With HISS, we obtain for cadmium-site selenium (SeCd) in chalcopyrite cadmium tin phosphide (No. 122) (dopant: Se, 12.5%) a calculated widest gap in the density of states around E_F of 1.192 eV and a calculated HOMO-LUMO energy gap ΔE_HL of 1.192 eV. Measurements on undoped CdSnP2 (chalcopyrite, I-42d) find a band gap of 1.17 eV (direct, lowest interband transition A).
With r²SCAN, we obtain for SrAg4Al4 (No. 87) (remark: metallic, and in good metals electrons carry most of the heat) a bulk/shear modulus ratio of 2.44, a P-wave velocity V_P of 4.49 km s⁻¹, a sound velocity v_T (shear mode) of 2.31 km s⁻¹, a mean sound velocity v_m of 2.59 km s⁻¹, a Debye temperature (Θ_D) of 279 K and a theoretical minimum κ_L of 0.67 W/(m K).
Calculations on RaZnO2 (No. 152) with r²SCAN yield an E_f of -2.16 eV per atom.
With r2SCAN+rVV10, we obtain for the (001) surface of Li2TeO3 (C2/c) (ending in Te over O) a γ_surf of 0.16 J m⁻².
With r2SCAN+rVV10, we obtain for Cu2CrS4 (I-42m) an area-normalized exfoliation energy of 21.7 meV Å⁻², an E_exf of 84 meV atom⁻¹, a monolayer ionization potential of 5.57 eV and a monolayer electron affinity χ of 5.11 eV.
Calculations on a neutral O interstitial in LaPO4 (P6222) (36-atom cell, from the pure elements) with PBEsol yield an E_form of 1.70 eV.
Calculations on valence-band holes in NaCa2Si3O8(OH) (No. 2) with r2SCAN with spin–orbit coupling (remark: The holes are so heavy that they may hop rather than move in bands, which the calculation assumes) yield a peak thermoelectric power factor per relaxation time at 300 K of 2.9 ×10¹⁰ W/(m K² s), a peak thermoelectric power factor per relaxation time at 600 K of 3.5 ×10¹⁰ W/(m K² s) and a peak thermoelectric power factor per relaxation time at 900 K of 3.8 ×10¹⁰ W/(m K² s).
With r2SCAN+DMFT at 600 K with a fixed double counting, paramagnetic, we obtain for VWFe6 (P-6m2) (double counting: fixed, bands: r2scan, kelvin: 600) an E_g (DMFT, paramagnetic) of 0.0 eV, a largest PM-state long-lived site magnetic moment along one axis calculated with DMFT of 0.83 μB and a maximum root-mean-square z component of the instantaneous local moment in DMFT of 1.96 μB.
With PBEsol, we obtain for Ba4N2HBr (No. 166) (-1.5% (0001) biaxial strain) an E_strain of 2.862 meV atom⁻¹ and an average in-plane stress (tensile positive) of -1.216 GPa.
With HSE06, we obtain for NaLuMg6S8 (No. 164) a net spin moment of 0.00 μB/atom.
With r2SCAN+rVV10, we obtain for a film of orthorhombic ScSi(010) on orthorhombic Rb2ZnCl4(001) a shortest nearest-neighbour distance across the interface of 2.66 angstrom and a dipole potential step across the interface of 0.91 eV.
Calculations on La2NiRh4Sn3 (No. 115) with r²SCAN yield a Ni magnetic moment of 0.56 μB.
Calculations on a phosphorus antisite on the gallium site (PGa) in ordered Ga0.5Al0.5P (No. 115) with DD-RSH-CAM yield a (2+/1+) defect level above the top of the valence band of 1.23 eV, a (2+/1+) defect level below the bottom of the conduction band of 1.17 eV, a (1+/0) defect level above the top of the valence band of 1.49 eV, a (1+/0) defect level below the bottom of the conduction band of 0.91 eV, a (0/1−) defect level above the top of the valence band of 2.30 eV and a (0/1−) defect level below the bottom of the conduction band of 0.10 eV.
Calculations on C2H7N3S2 (No. 2) (under an applied pressure of 1 GPa) with r2SCAN+D3(BJ) yield a CBM effective mass of 1.53 m_0.
With LDA, we obtain for ZrPtIn (No. 216) a bulk modulus of 145 GPa.
Calculations on B8 barium oxide (-2% (10-10) biaxial strain) with vdW-DF2 yield an E_strain of 7.436 meV atom⁻¹ and an average in-plane stress (tensile positive) of -2.625 GPa.
Calculations on TiTaNbCo (F-43m) (on the lattice of TiTaMoCo) with r2SCAN+SOC yield a net spin moment of 0.10 μB/atom.
Calculations on TiSn2O6 (No. 162) (using the ZrSn2O6 cell parameters) with PBEsol (remark: doubtful: two programs disagree under PBEsol) yield a min. optical phonon freq. at Γ (imag. as negative) of -29.52 cm^-1.
With r2SCAN+rVV10, we obtain for Tl2BaTe2 (No. 164) a calculated band gap E_g of 1.61 eV.
Calculations on Rb4Cu2SbP (No. 38) with HSE06 yield a calculated E_g (direct) of 1.78 eV, a calculated band gap with SOC of 1.76 eV and a calculated minimum vertical band gap in the presence of SOC of 1.77 eV.
Calculations on La3Pt4Zn2 (C2/m) with r²SCAN yield a La 5d PDOS per atom integrated over occupied states of 2.2, a La 5d-band center vs. E_F (occupied states) of -2.99 eV, a La 4f PDOS per atom integrated over occupied states of 0.2, a La 4f-band center vs. E_F (occupied states) of -2.44 eV, a Pt 5d PDOS per atom integrated over occupied states of 9.1 and a Pt 5d-band center vs. E_F (occupied states) of -3.29 eV.
Calculations on a (0001)-oriented V2WMo2 surface (No. 166) (d_slab = 17.7 Å) with r2SCAN+SOC yield a γ_surf of 3.29 J m⁻².
Calculations on Mg on Ga's site in Ga2SiS (I-42d) (in the growth that favours it most) with r2SCAN with HSE06 band edges yield a formation energy with the Fermi level at midgap of 1.82 eV.
With r²SCAN, we obtain for BiGaWO6 (No. 163) an energy separation ΔE to the next valence band of 1.23 eV.
Calculations on Cs2RbAu3 (No. 123) with HSE06 yield a calculated band gap E_g of 0.85 eV.
Calculations on GaS on HfNCl with r2SCAN+rVV10 with HSE06 band edges (remark: this method failed a lab check: barrier for holes) yield a valence band offset (bottom layer relative to the top layer) of -0.677 eV.
With r2SCAN+rVV10 with HSE06 band edges, we obtain for orthorhombic BaSiO3(001) on cubic CrN(100) a valence band offset (film relative to the substrate) of -3.16 eV and a conduction band offset (film relative to the substrate) of 1.68 eV.
With r²SCAN, we obtain for W2GaC (P63/mmc) (at 6 GPa) a length of lattice vector a of 3.018 angstrom, a mass per unit volume of 14.47 g cm⁻³, a ⟨d_NN⟩ of 2.261 angstrom, a min. C–1NN distance of 2.110 angstrom, a distance from carbon to the furthest atom in its first coordination sphere of 2.110 angstrom and a relative volume change of -2.630 %.
Calculations on BaSr2WO6 (No. 14) with r²SCAN (remark: has imaginary modes) yield a most imaginary phonon frequency of -74 cm^-1 and a phonon cut-off frequency ν_max of 789 cm^-1.
With r²SCAN, we obtain for Sc2Co (I4/mcm) an imaginary part of the interband dielectric function at 0.5 eV of 65, an imaginary part of the interband dielectric function at 0.75 eV of 41, an imaginary part of the interband dielectric function at 1 eV of 31, an imaginary part of the interband dielectric function at 1.25 eV of 28, an imaginary part of the interband dielectric function at 1.5 eV of 24 and an imaginary part of the interband dielectric function at 2 eV of 21.
Calculations on PbGe2As3 (No. 12) with optB86b-vdW yield a V/N of 25.1 Å³ per atom.
Calculations on Ti2NiAu (No. 99) with PBEsol (remark: without LO-TO splitting) yield a maximum zone-center phonon frequency (no LO-TO splitting) of 301 cm^-1.